First-principles data

| Formula | Symmetry | System | Theory | ΔM_tot [μ_B] |
|---|---|---|---|---|
| trigonal MgGeTeO6 | P-31c | neutral germanium vacancy defect (VGe), Ge-rich | r2SCAN | 0.0 |
| BaMgF4 | Cmc21 | neutral Mg vacancy, Mg-rich | r2SCAN | 0.0 |
| MnCl2·H2O | Pnma | neutral Cl vacancy, site 4c at 0.47 0.25 0.63, Cl-rich | r2SCAN+U+rVV10 | 1 |
| rhombohedral IrMg3O6 | R-3 | neutral iridium vacancy defect (VIr), site 3a at 0 0 0, Ir-rich | r2SCAN | 1 |